DFT results

Compound, Symmetry, Functional, Result
Ba1 Nd1 S6 Sn2, No. 26, r2SCAN, Ba 5p orbital occupancy per atom 6.0; mean energy of the filled barium 5p states measured from the valence band edge -12.50 eV; Nd 5d orbital occupancy per atom 1.8; Sn 5s orbital occupancy per atom 1.4; mean energy of the filled tin 5s states measured from the valence band edge -7.20 eV; Sn 5p orbital occupancy per atom 1.9
Ca2ZnMoO6, P21/c, r2SCAN, electron DOS effective mass 3.4 m_e; conduction band effective density of states N_c at 300 K 1.5e+20 cm^-3; energy offset of the second conduction band from the first 0.00 eV; effective mass of holes 2.3 m_e; m_h* (DOS) 3.3 m_e; 300 K effective density of valence-band states N_V 1.5e+20 cm^-3